Calculated properties

r2SCAN meta-GGA run on DyNi4As2 (P42/mnm) finished: elastic constant (C11) = 225 GPa, elastic constant (C12) = 121 GPa, elastic constant (C13) = 128 GPa, elastic constant (C33) = 263 GPa, elastic constant (C44) = 81.8 GPa, elastic constant (C66) = 80.8 GPa
r2SCAN+rVV10 run on LaAuS2 (C2/m) finished: elastic constant (C46) = -2.8 GPa
r2SCAN meta-GGA run on BaNb3O7N (Cm) finished: elastic constant (C44) = 50.8 GPa, elastic constant (C55) = 22.2 GPa, elastic constant (C66) = 39.2 GPa, elastic constant (C15) = -0.1 GPa, elastic constant (C25) = 2.4 GPa, elastic constant (C35) = 0.9 GPa
r2SCAN meta-GGA run on Ta2CoNiIr2Zn2 (P-4m2) finished: elastic constant (C11) = 357 GPa, elastic constant (C12) = 122 GPa, elastic constant (C13) = 218 GPa, elastic constant (C33) = 261 GPa, elastic constant (C44) = 115 GPa, elastic constant (C66) = 21.0 GPa
r2SCAN meta-GGA run on Dy2OSeF2 (P63/m) finished: elastic constant (C11) = 164 GPa, elastic constant (C12) = 59.6 GPa, elastic constant (C13) = 64.2 GPa, elastic constant (C33) = 215 GPa, elastic constant (C44) = 56.3 GPa
r2SCAN meta-GGA run on Sc3Co7B2 (R-3m) finished: elastic constant (C11) = 245 GPa, elastic constant (C12) = 128 GPa, elastic constant (C13) = 110 GPa, elastic constant (C33) = 285 GPa, elastic constant (C44) = 76.0 GPa, elastic constant (C14) = 8.5 GPa
r2SCAN meta-GGA run on Sc2ZrRu3Ge3 (Amm2) finished: elastic constant (C11) = 218 GPa, elastic constant (C12) = 123 GPa, elastic constant (C13) = 131 GPa, elastic constant (C22) = 302 GPa, elastic constant (C23) = 106 GPa, elastic constant (C33) = 292 GPa
r2SCAN+U run on Co3In2O8 (C2/m) finished: elastic constant (C44) = 90.1 GPa, elastic constant (C55) = 78.8 GPa, elastic constant (C66) = 42.6 GPa, elastic constant (C15) = 10.9 GPa, elastic constant (C25) = 1.2 GPa, elastic constant (C35) = -25.9 GPa
r2SCAN+rVV10 run on PtC8H12S4 (P-1) finished: elastic constant (C44) = 10.3 GPa, elastic constant (C55) = 5.4 GPa, elastic constant (C66) = 7.9 GPa, elastic constant (C14) = -1.6 GPa, elastic constant (C15) = 0.8 GPa, elastic constant (C16) = -0.2 GPa
r2SCAN meta-GGA run on ScMoGa (Imma) finished: elastic constant (C44) = 92.5 GPa, elastic constant (C55) = 80.5 GPa, elastic constant (C66) = 58.4 GPa
r2SCAN+rVV10 run on Sn3AsSe6 (P21/m) finished: elastic constant (C44) = 18.4 GPa, elastic constant (C55) = 21.5 GPa, elastic constant (C66) = 20.9 GPa, elastic constant (C15) = 10.6 GPa, elastic constant (C25) = 12.0 GPa, elastic constant (C35) = 3.8 GPa
r2SCAN meta-GGA run on Tb3NS3 (Pnma) finished: elastic constant (C11) = 122 GPa, elastic constant (C12) = 46.2 GPa, elastic constant (C13) = 46.0 GPa, elastic constant (C22) = 163 GPa, elastic constant (C23) = 56.2 GPa, elastic constant (C33) = 94.9 GPa
r2SCAN meta-GGA run on BaPtO3 (barium platinate) (P63mc) finished: elastic constant (C11) = 115 GPa, elastic constant (C12) = 41.0 GPa, elastic constant (C13) = 28.5 GPa, elastic constant (C33) = 237 GPa, elastic constant (C44) = 10.4 GPa
r2SCAN meta-GGA run on Y5Mg (P4/mmm) finished: elastic constant (C11) = 72.6 GPa, elastic constant (C12) = 16.6 GPa, elastic constant (C13) = 33.7 GPa, elastic constant (C33) = 52.6 GPa, elastic constant (C44) = 40.6 GPa, elastic constant (C66) = 28.9 GPa
r2SCAN meta-GGA run on MnPdCu6 (P-6m2) finished: elastic constant (C11) = 217 GPa, elastic constant (C12) = 145 GPa, elastic constant (C13) = 98.1 GPa, elastic constant (C33) = 262 GPa, elastic constant (C44) = 41.0 GPa
r2SCAN meta-GGA run on Zr3Pd3Sb4 (I-43d) finished: elastic constant (C11) = 191 GPa, elastic constant (C12) = 88.7 GPa, elastic constant (C44) = 47.3 GPa
r2SCAN meta-GGA run on NiPd2Cu6 (C2/m) finished: elastic constant (C11) = 210 GPa, elastic constant (C12) = 155 GPa, elastic constant (C13) = 147 GPa, elastic constant (C22) = 209 GPa, elastic constant (C23) = 149 GPa, elastic constant (C33) = 219 GPa
r2SCAN+U run on K2NaCrF6 (Fm-3m) finished: elastic constant (C11) = 110 GPa, elastic constant (C12) = 23.4 GPa, elastic constant (C44) = 24.7 GPa
r2SCAN meta-GGA run on La2PdSn4 (Amm2) finished: elastic constant (C11) = 121 GPa, elastic constant (C12) = 34.5 GPa, elastic constant (C13) = 51.2 GPa, elastic constant (C22) = 107 GPa, elastic constant (C23) = 51.8 GPa, elastic constant (C33) = 83.6 GPa
r2SCAN meta-GGA run on Sc3Ni2Zn (P4/mmm) finished: elastic constant (C11) = 166 GPa, elastic constant (C12) = 77.1 GPa, elastic constant (C13) = 69.9 GPa, elastic constant (C33) = 156 GPa, elastic constant (C44) = 51.7 GPa, elastic constant (C66) = 52.8 GPa
r2SCAN meta-GGA run on ZrTiPt (Imma) finished: elastic constant (C44) = 88.9 GPa, elastic constant (C55) = 82.9 GPa, elastic constant (C66) = 76.5 GPa
r2SCAN+rVV10 run on Ag2CdSnTe4 (I-42m) finished: elastic constant (C11) = 54.0 GPa, elastic constant (C12) = 39.8 GPa, elastic constant (C13) = 39.2 GPa, elastic constant (C33) = 54.8 GPa, elastic constant (C44) = 17.7 GPa, elastic constant (C66) = 18.6 GPa
r2SCAN meta-GGA run on CaCuMg14O16 (Pmmm) finished: elastic constant (C11) = 284 GPa, elastic constant (C12) = 95.8 GPa, elastic constant (C13) = 102 GPa, elastic constant (C22) = 321 GPa, elastic constant (C23) = 94.3 GPa, elastic constant (C33) = 267 GPa
r2SCAN meta-GGA run on Fe2IrPd2Pt2 (C2/m) finished: elastic constant (C11) = 325 GPa, elastic constant (C12) = 192 GPa, elastic constant (C13) = 145 GPa, elastic constant (C22) = 281 GPa, elastic constant (C23) = 184 GPa, elastic constant (C33) = 323 GPa